Compound	Symmetry	Theory	Net magnetic moment [μB per formula unit]
BiBO3 (bismuth orthoborate)	P2_1/c	r²SCAN	0.00